DFT results

Calculations on mcconnellite (CuCrO₂) (start: r²SCAN) with spin-polarised G₀W₀@r2SCAN yield a lowest empty d level relative to the conduction band minimum (G0W0 on top of r²SCAN) of 0.00 eV.